r²SCAN+rVV10 gives non-crystalline Zn-doped In<sub>2</sub>O<sub>3</sub> (13 cation % Zn) (remark: a learned potential made the glass) a material density of 6.787 g/cm³, a tensile modulus of 111.240 GPa, an average cation coordination number of 5.452, an average distance between bonded atoms of 2.144 Å and a formation energy E<sub>f</sub> of -1.753 eV per atom.
DFT-HSE06 gives ScRuGa<sub>5</sub> intermetallic [P4/mmm, tetragonal] a C<sub>33</sub> of 161.6 GPa, a C<sub>44</sub> of 62.42 GPa, a ν<sub>VRH</sub> of 0.293, an aggregate compressional wave velocity V<sub>P</sub> of 4.921 km/s, a speed of sound (shear waves, polycrystal) of 2.662 km/s and a θ<sub>D</sub> from elastic constants of 344.2 K.
DFT-HSE06 gives the strontium manganese titanium oxide Sr<sub>2</sub>MnTiO<sub>6</sub> [P4/mmm, tetragonal] a calculated E<sub>g</sub> (direct) of 2.34 eV.
DFT-r2SCAN predicts that the nickel palladium antimonide NiPd<sub>6</sub>Sb [Fm-3m, cubic] has a maximum on-site magnetic moment of 1.28 μ_B, a μ<sub>0M</sub> of 0.00 T, a modulus of the electron spin polarization P(E<sub>F</sub>) of 0.00 % and an energy by which FM order is favored over the best competing order of -6 meV per magnetic atom.
DFT-r2SCAN gives Y3Cu2Ga7 [Cmmm] a Cu–Ga nearest-neighbor distance of 2.37 Å and an Y–Ga nearest-neighbor distance of 2.92 Å.
r²SCAN with HSE06 band edges predicts that substitutional Cr on the Sc site in scandium aluminate perovskite (at the defect's most favorable μ limit) has a formation energy with the Fermi level at midgap of 0.96 eV.
r²SCAN shifted to the HSE06 gap predicts that the francium mercury fluoride Fr<sub>2</sub>HgF<sub>5</sub> [P4/mmm, tetragonal] has a refractive index at 589 nm (E ⊥ c) of 1.82 and an index of refraction for c-polarized light (589 nm) of 1.53.
DFT-r2SCAN gives SrNi<sub>2</sub>Ir intermetallic [R-3m, rhombohedral] a C<sub>abs</sub>/V of a small sphere in water (400–700 nm) of 12 μm²/μm³ and a C<sub>abs</sub>/V of a small sphere in water (700–1350 nm) of 3.1 μm²/μm³.
r²SCAN+rVV10 gives Rb2TlCu2Cl6 [P-1] a volume per atom of 29 Å³/atom.
r²SCAN+U+rVV10 predicts that Cl<sub>2</sub>Cu<sub>3</sub>O<sub>6</sub>Se<sub>2</sub> [C2/m, monoclinic] has a mean-field ordering temperature of 205 K, a θ<sub>CW</sub> of -273 K and a spin wave (SW) bandwidth W<sub>SW</sub> of 156 meV.
DFT-r2SCAN predicts that the titanium vanadium carbide Ti<sub>2</sub>V<sub>2</sub>C<sub>3</sub> [C2/m, monoclinic] has a reflectivity at 450 nm of 48 %, a reflectivity at 550 nm of 48 %, a reflectivity at 633 nm of 50 % and a reflectivity at 650 nm of 51 %.
DFT-r2SCAN predicts that tantalum phosphide [P-6m2, hexagonal] has an E<sub>form</sub> of -1.0 eV per atom.